Computed values

* Li6NI3 (space group #225): r²SCAN energy of formation -0.99 eV/atom
* Cd2OTe (space group I-42d), electrons: HSE06+SOC Seebeck coefficient at 300 K (doping 1e+18 per cm³) -190 μV/K, Seebeck coefficient at 300 K (doping 1e+19 per cm³) -61 μV/K